DFT results

When KHg6 in Pnma, No. 62 is calculated with r2SCAN, the unit-cell volume (28 atoms) is 802.8 Å³.
We ran MACE-MPA-0 (machine-learned potential) on Pd2InTi in P4/mmm, No. 123 and found that its conventional cell volume is 68.87 Å³ and its number of formula units Z is 1.
When CoRu8 in I4/mmm, No. 139 is calculated with PBEsol, the unit cell volume is 234.5 Å³, the number of formula units Z is 2 and the volume per atom is 13.03 Å³.
We ran PET-OMat-S (machine-learned potential) on Si4C3Ge in Amm2, No. 38 and found that its cell volume V is 205.6 Å³, its number of formula units Z is 2 and its volume per atom is 12.85 Å³.